DFT results

Within r²SCAN with HSE06 band edges, K substituting for Ba (KBa) in trigonal BaCa₂MgSi₂O₈ (space group P-3) (remark: further charges may be stable) is found to have a zero phonon line (electron capture at charge 0) of 5.51 eV, a relaxation energy (electron capture at charge 0) of 1.60 eV, a mean phonon energy (electron capture at charge 0) of 65 meV, a lower bound on the Huang Rhys factor (electron capture at charge 0) of 24.6, a classical barrier to nonradiative capture (electron capture at charge 0) of 2.40 eV and an emission peak if radiative (electron capture at charge 0) of 3.91 eV.
Within r²SCAN+rVV10 with HSE06 band edges, a missing Sb atom (VSb) in monoclinic Rb₃Sb₂Br₉ (space group P2₁/c) (4e site (0.32, 0.51, 0.15)) (remark: further charges may be stable) is found to have a zero phonon line (electron capture at charge -2) of 1.03 eV, a relaxation energy (electron capture at charge -2) of 1.05 eV, a mean phonon energy (electron capture at charge -2) of 13 meV, a lower bound on the Huang Rhys factor (electron capture at charge -2) of 79.8 and a classical barrier to nonradiative capture (electron capture at charge -2) of 0.00 eV.
Within r²SCAN with HSE06 band edges, Si substituting for Al (SiAl) in monoclinic Cu₂Al₂Se₃S (space group C2) (remark: further charges may be stable) is found to have a zero phonon line (hole capture at charge -1) of 1.84 eV, a relaxation energy (hole capture at charge -1) of 0.68 eV, an emission peak if radiative (hole capture at charge -1) of 1.16 eV and an emission width at 300 K (hole capture at charge -1) of 0.45 eV.
C on P's site in RbNaZn2P2 (space group P-3m1) was studied in r²SCAN with HSE06 band edges, where its zero phonon line (electron capture at charge 0) equals 1.22 eV, its relaxation energy (electron capture at charge 0) equals 0.30 eV, its mean phonon energy (electron capture at charge 0) equals 26 meV, its lower bound on the Huang Rhys factor (electron capture at charge 0) equals 11.6, its classical barrier to nonradiative capture (electron capture at charge 0) equals 0.71 eV and its emission peak if radiative (electron capture at charge 0) equals 0.92 eV.
Within r²SCAN with HSE06 band edges, C on N's site in Sr3WN4 (space group Pmn21) (site 4b at 0.2 0.69 0.55) (remark: further charges may be stable) is found to have a zero phonon line (hole capture at charge -1) of 1.58 eV, a relaxation energy (hole capture at charge -1) of 0.44 eV, a mean phonon energy (hole capture at charge -1) of 61 meV, a lower bound on the Huang Rhys factor (hole capture at charge -1) of 7.2, a classical barrier to nonradiative capture (hole capture at charge -1) of 0.76 eV and an emission peak if radiative (hole capture at charge -1) of 1.15 eV.
Within r²SCAN with HSE06 band edges, V vacancy in Ta9VO25 (space group I-4) (remark: further charges may be stable) is found to have a zero phonon line (hole capture at charge -1) of 2.10 eV and a classical barrier to nonradiative capture (hole capture at charge -1) of 0.07 eV.
Tm substituting for Sr (TmSr) in monoclinic Sr₅Ti₂N₆ (space group C2/c) (on the 8f position with (x, y, z) = (0.16, 0.38, 0.72)) was studied in r²SCAN with HSE06 band edges (remark: further charges may be stable), where its zero phonon line (hole capture at charge 0) equals 2.22 eV, its relaxation energy (hole capture at charge 0) equals 0.50 eV, its mean phonon energy (hole capture at charge 0) equals 62 meV, its lower bound on the Huang Rhys factor (hole capture at charge 0) equals 8.1, its classical barrier to nonradiative capture (hole capture at charge 0) equals 1.49 eV and its emission peak if radiative (hole capture at charge 0) equals 1.72 eV.
Interstitial F in KLiYF5 (space group P21/c) was studied in r²SCAN with HSE06 band edges, where its zero phonon line (electron capture at charge 0) equals 7.26 eV, its relaxation energy (electron capture at charge 0) equals 2.55 eV, its mean phonon energy (electron capture at charge 0) equals 56 meV, its lower bound on the Huang Rhys factor (electron capture at charge 0) equals 45.3, its classical barrier to nonradiative capture (electron capture at charge 0) equals 2.17 eV and its emission peak if radiative (electron capture at charge 0) equals 4.71 eV.
Within r²SCAN+rVV10 with HSE06 band edges, a Nb antisite on the Ag site (NbAg) in orthorhombic Rb₂AgNbS₄ (space group Fddd) is found to have a zero phonon line (electron capture at charge +1) of 1.85 eV, a relaxation energy (electron capture at charge +1) of 0.24 eV, an emission peak if radiative (electron capture at charge +1) of 1.62 eV and an emission width at 300 K (electron capture at charge +1) of 0.26 eV.
A missing As atom (VAs) in orthorhombic In₄AsP₃ (space group Amm2) was studied in r²SCAN+rVV10 with HSE06 band edges (remark: further charges may be stable), where its zero phonon line (hole capture at charge -1) equals 0.68 eV, its relaxation energy (hole capture at charge -1) equals 0.24 eV, its mean phonon energy (hole capture at charge -1) equals 16 meV, its lower bound on the Huang Rhys factor (hole capture at charge -1) equals 15.4, its classical barrier to nonradiative capture (hole capture at charge -1) equals 0.20 eV and its emission peak if radiative (hole capture at charge -1) equals 0.44 eV.
Within r²SCAN+rVV10 with HSE06 band edges, Mn on In's site in AgIn2AsS2 (space group I-4m2) is found to have a zero phonon line (hole capture at charge -1) of 0.53 eV, a relaxation energy (hole capture at charge -1) of 0.10 eV, an emission peak if radiative (hole capture at charge -1) of 0.44 eV and an emission width at 300 K (hole capture at charge -1) of 0.17 eV.
Ba vacancy in BaIn2Se4 (space group Fddd) (site 8b at 0.12 0.12 0.62) was studied in r²SCAN+rVV10 with HSE06 band edges, where its zero phonon line (electron capture at charge -1) equals 1.71 eV, its relaxation energy (electron capture at charge -1) equals 0.38 eV, its mean phonon energy (electron capture at charge -1) equals 17 meV, its lower bound on the Huang Rhys factor (electron capture at charge -1) equals 22.7, its classical barrier to nonradiative capture (electron capture at charge -1) equals 1.16 eV and its emission peak if radiative (electron capture at charge -1) equals 1.33 eV.
Rh substituting for W (RhW) in 2H-tungsten diselenide was studied in hybrid DFT (HSE06), where its zero phonon line (hole capture at charge -1) equals 0.81 eV, its relaxation energy (hole capture at charge -1) equals 0.15 eV, its mean phonon energy (hole capture at charge -1) equals 14 meV, its classical barrier to nonradiative capture (hole capture at charge -1) equals 0.74 eV, its emission peak if radiative (hole capture at charge -1) equals 0.66 eV and its emission width at 300 K (hole capture at charge -1) equals 0.21 eV.
N substituting for O (NO) in monoclinic CaTa₂O(P₄O₁₃)(P₂O₇) (space group C2/m) (8j site at (0.09, 0.38, 0.97)) was studied in r²SCAN with HSE06 band edges, where its zero phonon line (electron capture at charge 0) equals 3.00 eV and its mean phonon energy (electron capture at charge 0) equals 82 meV.
Ga on Si's site in alpha-quartz SiO2 (space group P3221) was studied in r²SCAN with HSE06 band edges (remark: further charges may be stable), where its zero phonon line (electron capture at charge 0) equals 5.19 eV, its relaxation energy (electron capture at charge 0) equals 1.44 eV, its mean phonon energy (electron capture at charge 0) equals 82 meV, its lower bound on the Huang Rhys factor (electron capture at charge 0) equals 17.6, its classical barrier to nonradiative capture (electron capture at charge 0) equals 2.45 eV and its emission peak if radiative (electron capture at charge 0) equals 3.75 eV.
A N antisite on the In site (NIn) in monoclinic InGa₇N₈ (space group Cm) was studied in r²SCAN with HSE06 band edges, where its zero phonon line (hole capture at charge 0) equals 1.90 eV, its relaxation energy (hole capture at charge 0) equals 0.61 eV, its mean phonon energy (hole capture at charge 0) equals 47 meV, its lower bound on the Huang Rhys factor (hole capture at charge 0) equals 13.1, its classical barrier to nonradiative capture (hole capture at charge 0) equals 0.68 eV and its emission peak if radiative (hole capture at charge 0) equals 1.29 eV.